Q: What does DFT-r2SCAN give for intermetallic La12InGa5 (space group Immm, #71)?
A: The (ρλ)_max (worst transport axis) is 69.8 ×10⁻¹⁶ Ω m².

Task: estimate the DFT-r2SCAN result for the calcium ruthenium silicide CaRuSi2 (space group P21/m, #11).
Answer: closest Ru–Si contact distance 2.34 Å and closest Ca–Si contact distance 3.02 Å

Q: What does DFT-r2SCAN give for intermetallic Ta5Mo4Ir (space group P4/mmm, #123)?
A: The reflectivity for light of wavelength 450 nm is 52 %, the reflectivity for light of wavelength 550 nm is 56 %, the reflectivity for light of wavelength 633 nm is 60 % and the reflectivity for light of wavelength 650 nm is 61 %.

Q: What does HSE06 with spin–orbit coupling give for conduction electrons in Y2O2(O2) (space group C2/m, #12)?
A: The Seebeck coefficient at 900 K and a carrier concentration of 1e+18 cm⁻³ is -776 μV K⁻¹, the Seebeck coefficient at 900 K and a carrier concentration of 1e+19 cm⁻³ is -578 μV K⁻¹, the Seebeck coefficient at 900 K and a carrier concentration of 1e+20 cm⁻³ is -380 μV K⁻¹ and the Seebeck coefficient at 900 K and a carrier concentration of 1e+21 cm⁻³ is -189 μV K⁻¹.

Task: estimate the DFT-r2SCAN result for Pd4GeAs (space group Pnma, #62).
Answer: ħω_p 3.40 eV, rms Fermi velocity ⟨v_F²⟩^(1/2) 4.57 ×10⁵ m/s, ρ_0 × λ 21.9 ×10⁻¹⁶ Ω m², lowest free-carrier plasma energy 3.19 eV, highest plasma frequency ω_p in any direction 3.58 eV and resistivity–mean free path product along the best axis 19.1 ×10⁻¹⁶ Ω m²

Q: What does r²SCAN+U give for the ytterbium cobalt oxide YbCo4O8 (space group C2/m, #12)?
A: The conduction-band density-of-states effective mass is 14 m_e, the N_c at 300 K is 1.4e+21 cm^-3, the energy of the next same-spin conduction band above the lowest conduction band is 0.02 eV, the exchange splitting between the conduction band minima of the two spin channels is 1.08 eV, the hole effective mass is 2.9 m_e and the effective hole mass for density of states calculations is 2.7 m_e.

Task: estimate the DFT-r2SCAN result for the iridium silicide Ir3Si5 (space group P21/c, #14).
Answer: ratio of bulk to shear moduli (K/G) 1.71, compressional wave velocity 5.99 km s⁻¹, v_t 3.44 km s⁻¹, mean sound velocity v_m 3.82 km s⁻¹, Debye temperature 463 K and amorphous limit of the lattice thermal conductivity 1.2 W/m·K

Task: estimate the DFT-r2SCAN result for intermetallic MnAu4Al2 (space group I4/mmm, #139).
Answer: V/N 17.4 Å³ per atom

Task: estimate the DFT-r2SCAN result for the (110) surface of Ni8N (space group Fm-3m) (ending in half a plane of Ni over Ni4N).
Answer: outward relaxation of surface Ni atoms relative to the slab center -0.20 Å

Task: estimate the DFT-r2SCAN result for K2ZrGe2O7 (space group C2/c, #15) (at 300 kelvin).
Answer: phonon frequency below which 50% of the heat is carried for a grain size of 100 nm 72 cm-1 and phonon frequency below which 90% of the heat is carried for a grain size of 100 nm 285 cm-1

Q: What does r²SCAN+rVV10 give for Al3Sc(111) on Mo2B(101) (CuAl2 structure)?
A: The interlayer distance at the interface is 1.79 Å.

Q: What does DFT-PBEsol give for Rb2CdF4 (space group I4/mmm) (+1.6% biaxial strain in the (001) plane)?
A: The V/N is 19.6 Å³ per atom.

Task: estimate the r²SCAN+rVV10 result for cubic Cu(100) on a trigonal PbSb2O6(11-20) substrate.
Answer: minimum interfacial distance 1.93 Å and interface dipole Δ -1.03 eV

Task: estimate the DFT-r2SCAN result for the titanium tungsten phosphide TiWP2 (space group Imm2, #44).
Answer: ħω_p 1.48 eV, rms Fermi velocity ⟨v_F²⟩^(1/2) 4.19 ×10⁵ m/s, ρ_0 × λ 104 ×10⁻¹⁶ Ω m², lowest free-carrier plasma energy 0.88 eV, highest plasma frequency ω_p in any direction 1.94 eV and resistivity–mean free path product along the best axis 65.6 ×10⁻¹⁶ Ω m²

Q: What does DFT-r2SCAN give for Pb2UO2(PO4)2 (space group P-1, #2)?
A: The root-mean-square displacement of phosphorus atoms along a at 298 K is 0.079 Å, the root-mean-square displacement of phosphorus atoms along b at 298 K is 0.094 Å, the r.m.s. amplitude of thermal vibration of P along the c-axis at T = 298 K is 0.090 Å, the root-mean-square displacement of oxygen atoms along a at 298 K is 0.112 Å, the root-mean-square displacement of oxygen atoms along b at 298 K is 0.124 Å and the r.m.s. amplitude of thermal vibration of O along the c-axis at T = 298 K is 0.126 Å.

Task: estimate the DFT-r2SCAN result for intermetallic Ru2Zn3 (space group P4132, #213).
Answer: reflectivity for light of wavelength 450 nm 59 %, reflectivity for light of wavelength 550 nm 54 %, reflectivity for light of wavelength 633 nm 58 % and reflectivity for light of wavelength 650 nm 56 %

Q: What does r²SCAN with spin–orbit coupling give for holes in CoPSe (space group Pbca) (remark: The undoped crystal's own electrons and holes change the coefficient by 10 μV/K or more up to 10¹⁹ per cm³ at 900 K, and the second set's often at heavier doping and lower temperature too. Those values hang on the gap, and on giving electrons and holes the same relaxation time. r2SCAN usually makes a gap too narrow)?
A: The Seebeck coefficient at 600 K and a carrier concentration of 1e+18 cm⁻³ is 643 μV K⁻¹, the Seebeck coefficient at 600 K and a carrier concentration of 1e+19 cm⁻³ is 447 μV K⁻¹, the Seebeck coefficient at 600 K and a carrier concentration of 1e+20 cm⁻³ is 255 μV K⁻¹ and the Seebeck coefficient at 600 K and a carrier concentration of 1e+21 cm⁻³ is 103 μV K⁻¹.

Q: What does DFT-HSE06 give for the copper indium plutonium sulfide CuInPuS3 (space group Cmcm, #63)?
A: The calculated bandgap is 0.61 eV.

Task: estimate the DFT-HSE06 result for Ruddlesden–Popper Li2SrTa2O7 (space group I4/mmm, #139).
Answer: high-frequency dielectric constant ε_∞ 3.98, optical index n 2.00, birefringence magnitude 0.055, reflectance in the transparent region below the gap 0.110 and electronic polarizability α_e 16.9 Å³ per formula unit

Task: estimate the DFT-r2SCAN result for the sodium lithium iridium oxide NaLi6IrO6 (space group C2/m, #12).
Answer: Ir spin moment magnitude (with SOC) 0.77 Bohr magnetons

Task: estimate the HSE06 with spin–orbit coupling result for conduction electrons in In2AsP (space group I-42d, #122).
Answer: Seebeck coefficient at 300 K and a carrier concentration of 1e+18 cm⁻³ -148 μV K⁻¹ and Seebeck coefficient at 300 K and a carrier concentration of 1e+19 cm⁻³ -45 μV K⁻¹

Q: What does DFT-r2SCAN give for anti-ThCr2Si2-type Gd2BiO2?
A: The mass density is 8.85 g/cm^3.

Task: estimate the r²SCAN with HSE06 band edges result for an arsenic antisite on the gallium site in indium gallium arsenide InGa7As8 (space group F-43m, #216) (24g (0.0, 0.25, 0.25), in the defect's most favourable growth limit) (remark: further charges may be stable).
Answer: defect formation energy E^f for a mid-gap Fermi level 1.30 eV

Task: estimate the r²SCAN with spin–orbit coupling result for the strontium iron nickel phosphide SrFeNiP2 (space group I-4m2, #119).
Answer: magnetocrystalline anisotropy energy per unit volume -0.15 MJ/m³ and anisotropy energy E_ani -0.081 meV per magnetic atom